At the r²SCAN level, hexagonal Ga3Ru2Ca in P6/mmm shows a unit cell volume (Z = 1) of 104.4 Å³.
According to r²SCAN+rVV10, orthorhombic ZnNi2Th4Y2 in Immm has a cell volume V of 909.4 Å³ and a number of formula units Z of 4.
According to r²SCAN+U, TlSnVF6 in P1 has a unit cell volume (9 atoms) of 148.1 Å³ and a volume per atom of 16.46 Å³.
At the LDA level, orthorhombic Zn2Be in Amm2 shows a cell volume V of 137.3 Å³, a number of formula units Z of 4 and a volume per atom of 11.44 Å³.
At the HSE06 level, tetragonal Cu2AgSbTe4 in I-4 shows a unit cell volume (16 atoms) of 477.4 Å³.
At the r²SCAN+rVV10 level, orthorhombic MgAgRb2Cl5 in Cmc21 shows a unit cell volume of 966.6 Å³ and a number of atoms in the cell of 36.
According to rev-vdW-DF2, WZr3Se8 in Pmm2 has a unit cell volume (Z = 1) of 285.6 Å³.
At the LDA level, FeCuO4 in Amm2 shows a unit cell volume (12 atoms) of 106.9 Å³.
At the r²SCAN+U level, triclinic Fe5O3F7 in P1 shows a unit cell volume of 344.1 Å³ and a number of formula units Z of 2.
At the SOGGA11 level, chalcopyrite zinc silicon phosphide in I-42d shows a volume of the conventional unit cell (16 atoms) of 303.5 Å³.
At the r²SCAN level, EuPtGe in P213 shows a volume of the conventional unit cell (Z = 4) of 278.9 Å³.
According to RPBE, MgIn2S4 in Fd-3m has a unit-cell volume of 1351 Å³, a number of atoms in the cell of 56 and a volume per atom of 24.13 Å³.
According to r²SCAN+SOC, tetragonal AlCuAg2 in P4/mmm has a volume of the unit cell (4 atoms) of 60.47 Å³ and a volume per atom of 15.12 Å³.
At the PBE level, Ti4MoWNi2Si8 in Cm shows a unit-cell volume of 459.3 Å³ and a number of atoms in the cell of 32.
At the r²SCAN level, monoclinic NpAgY2O8 in C2/m shows a unit-cell volume of 345.6 Å³, a number of formula units Z of 2 and a volume per atom of 14.40 Å³.
At the r²SCAN+rVV10 level, Ga2SbAs in I-42d shows a unit cell volume of 405.1 Å³, a number of formula units Z of 4 and a volume per atom of 25.32 Å³.
At the r²SCAN+rVV10 level, monoclinic RuAsS in P21 shows a conventional cell volume of 196.8 Å³ and a number of formula units Z of 4.
At the HISS level, Ba4Cu2AsP in P2/m shows a cell volume V of 311.9 Å³ and a number of formula units Z of 1.
At the r²SCAN+U level, monoclinic V2PuRbO8 in C2/m shows a unit cell volume (24 atoms) of 442.1 Å³ and a volume per atom of 18.42 Å³.
According to PET-OMat-S (machine-learned potential), tetragonal CoIrSc2 in P4/mmm has a unit cell volume of 64.65 Å³ and a number of formula units Z of 1.
According to PBEsol, monoclinic GaSc3YN5 in Cm has a unit cell volume of 231.7 Å³ and a number of formula units Z of 2.
At the PET-OMAD-S (machine-learned potential) level, hexagonal SnGa in P63/mmc shows a cell volume V (Z = 2) of 94.43 Å³.
According to PBEsol, Mn2IrCo2PdAl2 in Imma has a cell volume V of 403.9 Å³, a number of formula units Z of 4 and a volume per atom of 12.62 Å³.
According to PBEsol, rhombohedral Pb4BeS5 in R-3m has a cell volume V (hexagonal axes) of 681.2 Å³, a number of formula units Z of 3 and a volume per atom of 22.71 Å³.